Simulation summary

With r2SCAN, we obtain for K₃NpO₄(OH)₂·2H₂O in #14 an rms displacement of K along the a axis at 298 K of 0.145 Å, a square root of the b-axis mean-square displacement of K at 298 K of 0.139 Å, a root mean square atomic displacement (K, ∥ c, 298 K) of 0.131 Å, an rms displacement of Np along the a axis at 298 K of 0.103 Å, a square root of the b-axis mean-square displacement of Np at 298 K of 0.094 Å and a root mean square atomic displacement (Np, ∥ c, 298 K) of 0.096 Å.
With r2SCAN+U, we obtain for Fe₂VP₃O₁₂ in #15 an rms displacement of P along the a axis at 298 K of 0.079 Å, a square root of the b-axis mean-square displacement of P at 298 K of 0.064 Å, a root mean square atomic displacement (P, ∥ c, 298 K) of 0.076 Å, an rms displacement of O along the a axis at 298 K of 0.105 Å, a square root of the b-axis mean-square displacement of O at 298 K of 0.100 Å and a root mean square atomic displacement (O, ∥ c, 298 K) of 0.104 Å.
With r2SCAN+U, we obtain for Cr₃RbO₈ in #12 an rms displacement of O along the a axis at 298 K of 0.129 Å, a square root of the b-axis mean-square displacement of O at 298 K of 0.121 Å and a root mean square atomic displacement (O, ∥ c, 298 K) of 0.129 Å.
Calculations on Ga₃InN₄ in #8 with r2SCAN yield an rms displacement of In along the a axis at 298 K of 0.065 Å, a square root of the b-axis mean-square displacement of In at 298 K of 0.065 Å, a root mean square atomic displacement (In, ∥ c, 298 K) of 0.064 Å, an rms displacement of Ga along the a axis at 298 K of 0.061 Å, a square root of the b-axis mean-square displacement of Ga at 298 K of 0.061 Å and a root mean square atomic displacement (Ga, ∥ c, 298 K) of 0.061 Å.
Calculations on NbSc₆O₁₂ in #148 with r2SCAN yield a root mean square atomic displacement (Sc, ∥ c, 298 K) of 0.079 Å, a 298 K rms displacement ⟨u_⊥c²⟩^(1/2) of scandium atoms of 0.084 Å, a root mean square atomic displacement (Nb, ∥ c, 298 K) of 0.075 Å, a 298 K rms displacement ⟨u_⊥c²⟩^(1/2) of niobium atoms of 0.089 Å, a root mean square atomic displacement (O, ∥ c, 298 K) of 0.085 Å and a 298 K rms displacement ⟨u_⊥c²⟩^(1/2) of oxygen atoms of 0.093 Å.
Calculations on SrSnP₂O₈ in #15 with r2SCAN yield an rms displacement of Sr along the a axis at 298 K of 0.088 Å, a square root of the b-axis mean-square displacement of Sr at 298 K of 0.101 Å, a root mean square atomic displacement (Sr, ∥ c, 298 K) of 0.100 Å, an rms displacement of Sn along the a axis at 298 K of 0.066 Å, a square root of the b-axis mean-square displacement of Sn at 298 K of 0.065 Å and a root mean square atomic displacement (Sn, ∥ c, 298 K) of 0.069 Å.
Calculations on GaBe₂CuSe₄ in #121 with r2SCAN yield a root mean square atomic displacement (Se, ∥ c, 298 K) of 0.084 Å and a 298 K rms displacement ⟨u_⊥c²⟩^(1/2) of selenium atoms of 0.083 Å.
With r2SCAN+U, we obtain for Fe₂O₅P in #15 an rms displacement of O along the a axis at 298 K of 0.085 Å, a square root of the b-axis mean-square displacement of O at 298 K of 0.085 Å and a root mean square atomic displacement (O, ∥ c, 298 K) of 0.096 Å.
Calculations on Sr2InSbO6 in P21/c with r2SCAN yield an rms displacement of Sb along the a axis at 298 K of 0.053 Å, a square root of the b-axis mean-square displacement of Sb at 298 K of 0.053 Å, a root mean square atomic displacement (Sb, ∥ c, 298 K) of 0.052 Å, an rms displacement of O along the a axis at 298 K of 0.087 Å, a square root of the b-axis mean-square displacement of O at 298 K of 0.092 Å and a root mean square atomic displacement (O, ∥ c, 298 K) of 0.088 Å.
With r2SCAN, we obtain for Cu₃Sr₂O₅ in #65 an rms displacement of O along the a axis at 298 K of 0.075 Å, a square root of the b-axis mean-square displacement of O at 298 K of 0.072 Å and a root mean square atomic displacement (O, ∥ c, 298 K) of 0.111 Å.
Calculations on Ba2Pd(AsO4)2 in C2/m with r2SCAN yield an rms displacement of Ba along the a axis at 298 K of 0.093 Å, a square root of the b-axis mean-square displacement of Ba at 298 K of 0.106 Å, a root mean square atomic displacement (Ba, ∥ c, 298 K) of 0.100 Å, an rms displacement of Pd along the a axis at 298 K of 0.088 Å, a square root of the b-axis mean-square displacement of Pd at 298 K of 0.073 Å and a root mean square atomic displacement (Pd, ∥ c, 298 K) of 0.097 Å.
Calculations on Bi₄Mg₅Sr in #164 with r2SCAN+rVV10 yield a root mean square atomic displacement (Sr, ∥ c, 298 K) of 0.113 Å, a 298 K rms displacement ⟨u_⊥c²⟩^(1/2) of strontium atoms of 0.118 Å, a root mean square atomic displacement (Mg, ∥ c, 298 K) of 0.134 Å, a 298 K rms displacement ⟨u_⊥c²⟩^(1/2) of magnesium atoms of 0.137 Å, a root mean square atomic displacement (Bi, ∥ c, 298 K) of 0.110 Å and a 298 K rms displacement ⟨u_⊥c²⟩^(1/2) of bismuth atoms of 0.118 Å.
With r2SCAN, we obtain for 1H-AlCaSi in #187 a root mean square atomic displacement (Ca, ∥ c, 298 K) of 0.094 Å, a 298 K rms displacement ⟨u_⊥c²⟩^(1/2) of calcium atoms of 0.102 Å, a root mean square atomic displacement (Al, ∥ c, 298 K) of 0.190 Å, a 298 K rms displacement ⟨u_⊥c²⟩^(1/2) of aluminum atoms of 0.079 Å, a root mean square atomic displacement (Si, ∥ c, 298 K) of 0.134 Å and a 298 K rms displacement ⟨u_⊥c²⟩^(1/2) of silicon atoms of 0.078 Å.
With r2SCAN+rVV10, we obtain for Re₂K₄OCl₁₀ in #139 a root mean square atomic displacement (Cl, ∥ c, 298 K) of 0.155 Å and a 298 K rms displacement ⟨u_⊥c²⟩^(1/2) of chlorine atoms of 0.150 Å.
With r2SCAN, we obtain for FeMgRb₂H₆ in #164 a root mean square atomic displacement (Rb, ∥ c, 298 K) of 0.167 Å, a 298 K rms displacement ⟨u_⊥c²⟩^(1/2) of rubidium atoms of 0.139 Å, a root mean square atomic displacement (Mg, ∥ c, 298 K) of 0.094 Å, a 298 K rms displacement ⟨u_⊥c²⟩^(1/2) of magnesium atoms of 0.126 Å, a root mean square atomic displacement (Fe, ∥ c, 298 K) of 0.090 Å and a 298 K rms displacement ⟨u_⊥c²⟩^(1/2) of iron atoms of 0.114 Å.
With r2SCAN+rVV10, we obtain for BaGa2Te2S2 in Cccm an rms displacement of Te along the a axis at 298 K of 0.109 Å, a square root of the b-axis mean-square displacement of Te at 298 K of 0.146 Å, a root mean square atomic displacement (Te, ∥ c, 298 K) of 0.107 Å, an rms displacement of S along the a axis at 298 K of 0.114 Å, a square root of the b-axis mean-square displacement of S at 298 K of 0.120 Å and a root mean square atomic displacement (S, ∥ c, 298 K) of 0.131 Å.
Calculations on BeCu₂GeS₄ in #121 with r2SCAN yield a root mean square atomic displacement (S, ∥ c, 298 K) of 0.084 Å and a 298 K rms displacement ⟨u_⊥c²⟩^(1/2) of sulfur atoms of 0.085 Å.
With r2SCAN+rVV10, we obtain for InCdSbS in #160 a root mean square atomic displacement (S, ∥ c, 298 K) of 0.117 Å and a 298 K rms displacement ⟨u_⊥c²⟩^(1/2) of sulfur atoms of 0.124 Å.
Calculations on Mo₄GaLi₂Rb₃O₁₆ in #122 with r2SCAN yield a root mean square atomic displacement (Mo, ∥ c, 298 K) of 0.133 Å, a 298 K rms displacement ⟨u_⊥c²⟩^(1/2) of molybdenum atoms of 0.139 Å, a root mean square atomic displacement (O, ∥ c, 298 K) of 0.167 Å and a 298 K rms displacement ⟨u_⊥c²⟩^(1/2) of oxygen atoms of 0.169 Å.
Calculations on AuCsS₃ in #15 with r2SCAN+rVV10 yield an rms displacement of Cs along the a axis at 298 K of 0.195 Å, a square root of the b-axis mean-square displacement of Cs at 298 K of 0.170 Å, a root mean square atomic displacement (Cs, ∥ c, 298 K) of 0.166 Å, an rms displacement of Au along the a axis at 298 K of 0.141 Å, a square root of the b-axis mean-square displacement of Au at 298 K of 0.162 Å and a root mean square atomic displacement (Au, ∥ c, 298 K) of 0.163 Å.
Calculations on CdHgTe₂ in #160 with r2SCAN+rVV10 yield a root mean square atomic displacement (Hg, ∥ c, 298 K) of 0.205 Å, a 298 K rms displacement ⟨u_⊥c²⟩^(1/2) of mercury atoms of 0.216 Å, a root mean square atomic displacement (Cd, ∥ c, 298 K) of 0.168 Å, a 298 K rms displacement ⟨u_⊥c²⟩^(1/2) of cadmium atoms of 0.175 Å, a root mean square atomic displacement (Te, ∥ c, 298 K) of 0.150 Å and a 298 K rms displacement ⟨u_⊥c²⟩^(1/2) of tellurium atoms of 0.160 Å.
Calculations on RhCuCa₃O₆ in #15 with r2SCAN yield an rms displacement of Ca along the a axis at 298 K of 0.081 Å, a square root of the b-axis mean-square displacement of Ca at 298 K of 0.082 Å, a root mean square atomic displacement (Ca, ∥ c, 298 K) of 0.079 Å, an rms displacement of Cu along the a axis at 298 K of 0.071 Å, a square root of the b-axis mean-square displacement of Cu at 298 K of 0.092 Å and a root mean square atomic displacement (Cu, ∥ c, 298 K) of 0.069 Å.
Calculations on Zn₂AgF₅ in #63 with r2SCAN yield an rms displacement of F along the a axis at 298 K of 0.142 Å, a square root of the b-axis mean-square displacement of F at 298 K of 0.129 Å and a root mean square atomic displacement (F, ∥ c, 298 K) of 0.129 Å.
Calculations on SnSr₂Se₃F₂ in #62 with r2SCAN yield an rms displacement of Sr along the a axis at 298 K of 0.098 Å, a square root of the b-axis mean-square displacement of Sr at 298 K of 0.109 Å, a root mean square atomic displacement (Sr, ∥ c, 298 K) of 0.096 Å, an rms displacement of Sn along the a axis at 298 K of 0.101 Å, a square root of the b-axis mean-square displacement of Sn at 298 K of 0.093 Å and a root mean square atomic displacement (Sn, ∥ c, 298 K) of 0.107 Å.
Calculations on Tl₂TeS₃ in #62 with r2SCAN+rVV10 yield an rms displacement of Tl along the a axis at 298 K of 0.165 Å, a square root of the b-axis mean-square displacement of Tl at 298 K of 0.158 Å, a root mean square atomic displacement (Tl, ∥ c, 298 K) of 0.164 Å, an rms displacement of Te along the a axis at 298 K of 0.120 Å, a square root of the b-axis mean-square displacement of Te at 298 K of 0.120 Å and a root mean square atomic displacement (Te, ∥ c, 298 K) of 0.134 Å.
Calculations on Ba4As2S in I-42d with r2SCAN+rVV10 yield a root mean square atomic displacement (Ba, ∥ c, 298 K) of 0.116 Å, a 298 K rms displacement ⟨u_⊥c²⟩^(1/2) of barium atoms of 0.115 Å, a root mean square atomic displacement (As, ∥ c, 298 K) of 0.105 Å, a 298 K rms displacement ⟨u_⊥c²⟩^(1/2) of arsenic atoms of 0.110 Å, a root mean square atomic displacement (S, ∥ c, 298 K) of 0.153 Å and a 298 K rms displacement ⟨u_⊥c²⟩^(1/2) of sulfur atoms of 0.112 Å.
With r2SCAN, we obtain for barium hexatitanate (BaTi₆O₁₃) in #2 an rms displacement of O along the a axis at 298 K of 0.076 Å, a square root of the b-axis mean-square displacement of O at 298 K of 0.076 Å and a root mean square atomic displacement (O, ∥ c, 298 K) of 0.078 Å.
Calculations on CdSeO₄·H₂O in #14 with r2SCAN yield an rms displacement of Se along the a axis at 298 K of 0.101 Å, a square root of the b-axis mean-square displacement of Se at 298 K of 0.094 Å, a root mean square atomic displacement (Se, ∥ c, 298 K) of 0.115 Å, an rms displacement of O along the a axis at 298 K of 0.129 Å, a square root of the b-axis mean-square displacement of O at 298 K of 0.128 Å and a root mean square atomic displacement (O, ∥ c, 298 K) of 0.142 Å.
Calculations on CZTS (Cu₂ZnSnS₄) in #82 with r2SCAN yield a root mean square atomic displacement (S, ∥ c, 298 K) of 0.095 Å and a 298 K rms displacement ⟨u_⊥c²⟩^(1/2) of sulfur atoms of 0.094 Å.
With r2SCAN, we obtain for olivine-type GdNaGeO₄ an rms displacement of Na along the a axis at 298 K of 0.119 Å, a square root of the b-axis mean-square displacement of Na at 298 K of 0.109 Å, a root mean square atomic displacement (Na, ∥ c, 298 K) of 0.103 Å, an rms displacement of Gd along the a axis at 298 K of 0.070 Å, a square root of the b-axis mean-square displacement of Gd at 298 K of 0.072 Å and a root mean square atomic displacement (Gd, ∥ c, 298 K) of 0.075 Å.
Calculations on CoHoSi₂ in #63 with r2SCAN yield an rms displacement of Si along the a axis at 298 K of 0.088 Å, a square root of the b-axis mean-square displacement of Si at 298 K of 0.072 Å and a root mean square atomic displacement (Si, ∥ c, 298 K) of 0.077 Å.
Calculations on cesium metaborate (CsBO₂) in #167 with r2SCAN yield a root mean square atomic displacement (Cs, ∥ c, 298 K) of 0.179 Å, a 298 K rms displacement ⟨u_⊥c²⟩^(1/2) of cesium atoms of 0.157 Å, a root mean square atomic displacement (B, ∥ c, 298 K) of 0.173 Å, a 298 K rms displacement ⟨u_⊥c²⟩^(1/2) of boron atoms of 0.125 Å, a root mean square atomic displacement (O, ∥ c, 298 K) of 0.215 Å and a 298 K rms displacement ⟨u_⊥c²⟩^(1/2) of oxygen atoms of 0.131 Å.